Calculated properties

B2 FeCo (space group Pm-3m) | phonons alone in PBEsol, with the spins held in order, at 300 K | phonon-limited resistivity at 300 K 2.37 μΩ cm | phonon-limited mean free path of electrons at 300 K 60.9 nm; vs experimental value: FeCo (phase not stated): resistivity 7 μΩ cm (298 K)